formula  symmetry  functional  least vertical distance from the electrons' band to the next, near its edge, in HSE06, up to 5 eV [eV]
Ag₂HgGeTe₄  I-4, no. 82  DFT-HSE06  1.83
Cu₂HgSiTe₃S  Cm, no. 8  DFT-HSE06  1.29